Computed values

[r2SCAN + spin-orbit coupling] PbSe₂ (Pa3̄) (remark: The undoped crystal's own electrons and holes change the coefficient by 10 μV/K or more up to 10¹⁸ per cm³ at 300 K, up to 10¹⁹ at 600 K and up to 10¹⁹ at 900 K, and the second set's often at heavier doping and lower temperature too. Those values hang on the gap, and on giving electrons and holes the same relaxation time. r2SCAN usually makes a gap too narrow. HSE06 gives these bands a gap of 0.32 eV): undoped Seebeck coefficient with scattering by density of states (300 K) = -197 μV/K, undoped Seebeck coefficient with scattering by density of states (600 K) = -57 μV/K, undoped Seebeck coefficient with scattering by density of states (900 K) = 34 μV/K
[r²SCAN] SrPt₅Au₇ (Imm2): interband ε2 (0.5 eV) = 98, interband ε2 (0.75 eV) = 47, interband ε2 (1 eV) = 39, interband ε2 (1.25 eV) = 30, interband ε2 (1.5 eV) = 22, interband ε2 (2 eV) = 16
[r2SCAN+rVV10] Au(111) coating on baddeleyite-structured HfO₂(001) (remark: this method failed a lab check: a work of adhesion's change between two substrates): work of separation = 0.83 J/m², work of adhesion (at most twice the metal's surface energy) = 0.83 J/m², contact angle = 109 degrees
[r2SCAN+rVV10] Mg₄NCl₅ (C2/m): hole mass (along b) = 0.41 m_e
[PBEsol] Ag2CO3 (P21/m), +2.25% shear strain between [001] and [010] (remark: without LO-TO splitting): highest zone-center phonon frequency = 1497 cm-1
[r2SCAN+U shifted to the HSE06 gap] MnAuPaO₆ (P4₂nm): calculated onset above band gap = 0.01 eV, direct absorption at 589 nm = 7.2 per μm, efficiency of an ideal solar cell 0.5 μm thick by direct absorption = 33.2 %
[r2SCAN+rVV10] a-Se-Te-As-Ge (16 at.% Te, 11 at.% As and 11 at.% Ge, balance Se) (remark: a learned potential made the glass): static dielectric constant = 13.4
[a search for hops corrected in HSE06 (with a learned potential, which alone relaxed some or all structures)] Ca₂Ta₂O₇ (Fd3̄m), ion: O, by: vacancy, directions: 1: migration barrier for O by vacancies along the easiest path, by HSE06 = 3.02 eV